Formula & Space group & Theory & Remark & Total spin moment per formula unit [μB] \\
\hline
orthorhombic Ca1 S4 Tm2 & No. 62 & r2SCAN & 4f moments left out & 0.00 \\